DFT results

r2SCAN+rVV10 run on P63/mmc Li3As(0001) on Fm-3m HgF2(111) finished: work of separation per unit area = 2.86 J/m², shortest interatomic distance across the interface = 1.78 Å
DFT (r2SCAN) run on La6CoRu2Au (R3) finished: Fermi-level DOS projected onto La 5d orbitals (per eV per La atom) = 0.53, Fermi-level DOS projected onto La 4f orbitals (per eV per La atom) = 0.055, Fermi-level DOS projected onto Co 3d orbitals (per eV per Co atom) = 0.27, Fermi-level DOS projected onto Ru 4d orbitals (per eV per Ru atom) = 0.23, Fermi-level DOS projected onto Au 5d orbitals (per eV per Au atom) = 0.037